First-principles data

monoclinic C$_{14}$H$_{10}$N$_{2}$O (No. 4) | HSE06 | theoretical electronic band gap: 2.96 eV
rhombohedral LaAl(BO$_{3}$)$_{2}$ (No. 148) | r2SCAN | hole polaron coupling constant (Froehlich alpha): 7.31 | mean LO phonon frequency ω$_{LO}$: 57 meV
crystalline Zr on amorphous HfSiO4 with 7 O/nm² between them | r2SCAN (remark: a learned potential made the glass; this method failed its lab check) | effective work function: 3.922 eV
Ti4S5Se3 (Pm), on the lattice of Zr4S5Se3 | rVV10 (remark: doubtful: a control may not isolate what it is meant to, or may not be quite as described) | theoretical minimum direct band gap: 0.450 eV
rhombohedral RaNi$_{2}$(AsO$_{4}$)$_{2}$ (No. 148) | r²SCAN+U | absolute local spin moment on Ni including SOC: 1.71 μ_B
Zn0.5625Mg0.4375S0.8125Te0.1875/Ge on Ge(110) | HSE06 + SOC | barrier height for holes going from Zn$_{0.5625}$Mg$_{0.4375}$S$_{0.8125}$Te$_{0.1875}$ to Ge: -1.921 eV | theoretical band gap of Zn$_{0.5625}$Mg$_{0.4375}$S$_{0.8125}$Te$_{0.1875}$: 2.778 eV | theoretical band gap of Ge: 0.716 eV
CoPtN (R-3m) | HSE06 | theoretical fundamental gap including spin–orbit effects: 0.00 eV
tetragonal Zn-Y-Pd compound ZnY$_{2}$Pd$_{3}$ (No. 123), +2% (001) biaxial strain, out-of-plane dimension fixed | LAK (remark: doubtful: the k-mesh, or the interpolation on it, may be too coarse) | density of states within about 0.2 eV of the Fermi energy: 0.470 states/eV per atom